When Ca2 Hf1 O6 Ti1 (space group I4/m) is calculated with GW (G0W0 from r2SCAN), the theoretical band gap is 4.91 eV. When ErAgSe2 (space group P212121) is calculated with HSE06 (remark: 4f levels left out), the theoretical band gap is 2.03 eV. When beta-Sr2SiO4 is calculated with G0W0 with spin-orbit coupling, the theoretical band gap is 7.60 eV. We ran HSE06 on Ba1 P2 Zn2 (space group P-3m1) and found that its theoretical band gap is 1.21 eV. We ran r2SCAN on Ir2 O1 Sc6 (space group P21/c) and found that its theoretical band gap is 0.00 eV. When Ag1 Cu1 In2 S4 (space group I-42m) is calculated with r2SCAN, the theoretical band gap is 0.31 eV. When Cl2 Pb3 S2 (space group C2/m) is calculated with HSE06, the theoretical band gap is 2.28 eV. We ran HSE06 on Ge1 Nb6 Sb1 (space group P-4m2) ((2,2) superlattice) and found that its theoretical band gap is 0.00 eV.